Compound & Space group & System & Method & Remark & Result & experiment \\
\hline
Rh4SbAs3 & Pm & - & DFT (r2SCAN) & - & (ρλ)_max (worst transport axis) 30.2 ×10⁻¹⁶ Ω m² & - \\
HfSi & Cmcm & - & DFT (r2SCAN) & - & principal component of the electric field gradient at the hafnium site -4.79 ×10²¹ V/m²; asymmetry parameter of the electric field gradient at Hf 0.35; absolute value of the nuclear quadrupole coupling constant of hafnium 390 MHz; highest zero-field quadrupole resonance frequency of the Hf nuclei 82.5 MHz; principal component of the electric field gradient at the silicon site -1.63 ×10²¹ V/m²; asymmetry parameter of the electric field gradient at Si 0.21 & - \\
In20.6Ge8.5Si7.7O63.2 glass & - & - & DFT (r2SCAN) & a learned potential made the glass & static k value 10.895 & - \\
tetragonal AlInP2(100) [zincblende (110)] with a hexagonal Mn5Ge3(10-10) overlayer & - & - & r2SCAN+rVV10 & this method failed a lab check: work of separation & work of separation 1.24 J/m² & - \\
Rh2CoTe6 & C2/m & - & r2SCAN+rVV10 & - & ε_2 at 3 eV excluding the intraband (Drude) term 12; ε_2 at 5 eV excluding the intraband (Drude) term 5.6 & - \\
Li2WP2O8 & P21/c & - & r2SCAN+U shifted to the HSE06 gap & - & calculated absorption onset relative to the band gap 0.18 eV; optical absorption edge at 10 μm⁻¹ (direct transitions only) 3.68 eV; α at 589 nm (direct transitions only) 0.35 per μm; maximum theoretical PV efficiency for a 0.5-micrometer-thick absorber (direct absorption only) 9.6 % & - \\
ZrSrP2 & R-3m & - & DFT (r2SCAN) & - & volume per atom 23.1 Å3/atom & - \\
ZnCdMg2S4 & I-42m & zinc antisite on the magnesium site, in the growth that favours it most & r2SCAN with HSE06 band edges & - & formation energy at the VBM for charge state +2 0.02 eV; formation energy at the VBM for charge state 0 0.02 eV & - \\
Ga7P2As3Sb2 & R3m & - & PET-MAD-S 1.6 (machine-learned potential) & - & B_0 62 GPa & - \\
ZnSnSbAs & Cc & interstitial H & hybrid DFT (HSE06) & - & (+1/0) charge transition level above the VBM 0.51 eV; (+1/0) charge transition level below the CBM 0.00 eV & - \\
Ga4Au3NiCa2 & P-4m2 & - & DFT (r2SCAN) & - & DOS at the Fermi level 0.42 per eV per atom & - \\
CdMgO2 & R-3m & free holes & HSE06 + SOC & - & thermoelectric power at 600 K and a carrier density of 1e+18 cm⁻³ 850 μV K⁻¹; thermoelectric power at 600 K and a carrier density of 1e+19 cm⁻³ 652 μV K⁻¹; thermoelectric power at 600 K and a carrier density of 1e+20 cm⁻³ 454 μV K⁻¹; thermoelectric power at 600 K and a carrier density of 1e+21 cm⁻³ 256 μV K⁻¹ & - \\
V2CuO6 & P-1 & - & r2SCAN+U & - & calculated smallest valence-to-conduction band separation at the same k-point 1.58 eV & - \\
IrLaAs & I41md & - & DFT (r2SCAN) & - & plasma energy ħω_p 3.04 eV; root-mean-square Fermi velocity 3.95 ×10⁵ m/s; figure of merit ρ_0λ 21.8 ×10⁻¹⁶ Ω m²; ω_p,min 2.64 eV; largest principal value of ω_p 3.23 eV; ρλ along the most favorable axis 19.4 ×10⁻¹⁶ Ω m² & - \\
Zn2ScSbSO5 & P1 & - & r2SCAN+D3(BJ) & - & average electronic part of the relative permittivity 4.962; directionally averaged long-wavelength refractive index 2.228 & - \\
GdMoO4 & I41/amd & - & DFT-PBEsol & - & formation energy -2.59 eV per atom & - \\
Au8TaZr & Cmmm & - & MACE-MPA-0 (machine-learned potential) & - & volume per atom 18.4 Å3/atom & - \\
C4H12O3P2 & C2/c & - & hybrid DFT (HSE06) & - & calculated smallest valence-to-conduction band separation at the same k-point 7.32 eV; calculated E_g^SOC 7.32 eV & - \\
Cu2BaGeSe4 & I222 & - & r2SCAN+rVV10 & - & formation energy -0.80 eV per atom & - \\
SrC2-II & C2/c & n-type conduction & r2SCAN + SOC & - & thermoelectric power at 300 K and a carrier density of 1e+18 cm⁻³ -428 μV K⁻¹; thermoelectric power at 300 K and a carrier density of 1e+19 cm⁻³ -236 μV K⁻¹; thermoelectric power at 300 K and a carrier density of 1e+20 cm⁻³ -81 μV K⁻¹ & - \\
In4Ag5Ba2 & Fmmm & - & DFT (r2SCAN) & - & reflectance (λ = 450 nm) 57 %; reflectance (λ = 550 nm) 62 %; reflectance (λ = 633 nm) 63 %; reflectance (λ = 650 nm) 64 % & - \\
ZnAs2 & P21/c & - & DFT (r2SCAN) & - & ω_max 275 cm-1; ⟨ω_ph⟩ 171 cm-1; Debye temperature from the mean phonon frequency 328 K; largest phonon DOS gap 0 cm-1; zero-point energy correction 31.8 meV per atom; mass-specific isochoric heat capacity at 298 K 0.326 J/(g K) & Debye temperature = 234 K (monoclinic) \\
MoCsO2F3 & Imma & - & DFT (r2SCAN) & - & C44 3.4 GPa; C55 14.1 GPa; C66 7.2 GPa & - \\
NbCaF7 & P21/m & - & DFT (r2SCAN) & - & average second-order on-site IFC of Ca atoms 84 N/m; average second-order on-site IFC of Nb atoms 699 N/m; average second-order on-site IFC of F atoms 147 N/m & - \\
MgY5 & Cm & - & DFT (r2SCAN) & - & modulus of elasticity in shear 19.5 GPa; elastic modulus 50.3 GPa; Poisson's coefficient ν 0.29; density 4.09 g cm⁻³; bulk modulus B 39.9 GPa; Ranganathan–Ostoja-Starzewski anisotropy index 1.2 & - \\
L12 Mn3Sb & Pm-3m & (111) surface, 4.3 Å film & rev-vdW-DF2 & - & DOS within ~0.2 eV of E_F 1.145 states/eV per atom; spin polarisation near the Fermi level -39.92 %; maximum local spin moment 3.053 μ_B & - \\
Na2W2O7 & Cmc21 & - & DFT (r2SCAN) & - & conduction-band effective mass 2.00 mₑ & - \\
Au4CuMg2 & I4/mmm & - & DFT (r2SCAN) & - & plasma energy ħω_p 6.40 eV; root-mean-square Fermi velocity 10.6 ×10⁵ m/s; figure of merit ρ_0λ 13.6 ×10⁻¹⁶ Ω m²; ω_p,min 6.06 eV; largest principal value of ω_p 6.56 eV; ρλ along the most favorable axis 13.0 ×10⁻¹⁶ Ω m² & - \\
Ba2In3Sn & Cm & - & DFT-PBEsol & - & min. optical phonon freq. at Γ (imag. as negative) 49.29 cm-1 & - \\
AlGa2In3P6 & Pmm2 & - & DFT (r2SCAN) & - & density 4.205 g cm⁻³; mean nearest-neighbor separation 2.436 angstrom; cell length a 4.009 angstrom; b-axis length 4.009 angstrom; cell length c 17.12 angstrom; ⟨d⟩ from the P site to its 4 NNs 2.462 angstrom & - \\
Al4Ga2PtLa & P4/mmm & - & DFT (r2SCAN) & - & absolute value of the nuclear quadrupole coupling constant of gallium 4.03 MHz; highest zero-field quadrupole resonance frequency of the Ga nuclei 2.02 MHz; principal component of the electric field gradient at the aluminum site 2.61 ×10²¹ V/m²; asymmetry parameter of the electric field gradient at Al 0.34; absolute value of the nuclear quadrupole coupling constant of aluminum 9.26 MHz; highest zero-field quadrupole resonance frequency of the Al nuclei 2.72 MHz & - \\
NiZrF6 & R-3 & - & r2SCAN+U & - & nearest-neighbour Ni–F distance 2.00 angstrom; nearest-neighbour Zr–F distance 2.02 angstrom & - \\